First-principles data

With r2SCAN, we obtain for SrErCd$_{4}$ intermetallic in #191 a λ × mean-squared phonon energy of 31.9 meV² and an α²F-weighted log-average phonon energy from r2SCAN of 8.5 meV. With r2SCAN, we obtain for Ca$_{2}$Zn intermetallic in #139 a λ × mean-squared phonon energy of 57.2 meV² and a logarithmic average phonon frequency ω$_{log}$ in r2SCAN, including any spin-orbit correction of 11.6 meV.